First-principles data

| compound | space group | method | maximum ρλ over the transport axes [×10⁻¹⁶ Ω m²] |
|---|---|---|---|
| Mn4ZrGe6 | Fmm2 | r2SCAN | 44.6 |
| Hf3Rh4 | R-3 | r2SCAN | 22.5 |
| Pt3IrTe8 | C2/m | r2SCAN+rVV10 | 51.3 |
| K8BaSe6 | I-42m | r2SCAN+rVV10 | 345 |